CaIn₂Al₂ (Imm2, no. 44) by PBE+D3 → cell volume (10 atoms) 245.2 Å³
lutetium tantalate (I4₁/a, no. 88) by r2SCAN+U → conventional cell volume 284.4 Å³, number of formula units Z 4, volume per atom 11.85 Å³
double perovskite barium holmium niobate by r2SCAN → volume of the conventional unit cell 600.8 Å³, number of atoms in the cell 40, volume per atom 15.02 Å³
NaAgIn2Se4 (R-3m) by r2SCAN → unit cell volume (hexagonal axes, 24 atoms) 559.2 Å³
Ta2NbSi2 (P4/mbm) by HSE06 → cell volume V (Z = 2) 156.5 Å³
Eu₃O(OH)₄ (P-3m1, no. 164) by r2SCAN+rVV10 → unit cell volume (12 atoms) 155.2 Å³, volume per atom 12.93 Å³
Ca₂Ir₃PtSi₄ (P-4m2, no. 115) by r2SCAN → unit cell volume 168.2 Å³, number of atoms in the cell 10
Cs2Cd2SSe2 (C2/m) by PBEsol → unit cell volume 455.6 Å³, number of formula units Z 2